Computed values

Task: estimate the r²SCAN result for Be1 Li1 Sb1 (space group P63mc).
Answer: calculated non-polar reference's band gap 1.24 eV

Q: What does r2SCAN+U give for Na4FeO3 (space group Cc)?
A: The calculated non-polar reference's band gap is 1.95 eV.

Q: What does r²SCAN give for bismuth scandate (space group R3c)?
A: The calculated non-polar reference's band gap is 2.34 eV.